{"formula": "rhombohedral In4CuNi2", "sg": "R-3m", "xc": "DFT (r2SCAN)", "volume of the unit cell (hexagonal axes, Z = 3) [Å³]": 393.9, "volume per atom [Å³]": 18.76}
{"formula": "rhombohedral Ni2CuLiO6", "sg": "R3", "xc": "r2SCAN+rVV10", "unit cell volume (hexagonal axes) [Å³]": 260.7, "number of atoms in the cell": 30}
{"formula": "tetragonal Mg5Sc4", "sg": "I4/mmm", "xc": "DFT (r2SCAN)", "volume of the conventional unit cell [Å³]": 423.9, "number of atoms in the cell": 18}
{"formula": "CuZn2Al", "sg": "Pmm2", "xc": "r2SCAN+SOC", "cell volume V [Å³]": 54.29, "number of atoms in the cell": 4}
{"formula": "Ge3S4Te2", "sg": "P-3m1", "xc": "r2SCAN+rVV10", "cell volume V (Z = 1) [Å³]": 199.1}
{"formula": "MgIn2CrF6", "sg": "I4/mmm", "xc": "r2SCAN+U", "cell volume (Z = 2) [Å³]": 285.0}
{"formula": "AmVS3", "sg": "Pnma", "xc": "DFT (r2SCAN)", "conventional cell volume (Z = 4) [Å³]": 379.2}
{"formula": "cubic aluminum nitride", "sg": "F-43m", "xc": "CHGNet 0.3.0 (machine-learned potential)", "volume of the conventional unit cell [Å³]": 85.14, "number of atoms in the cell": 8}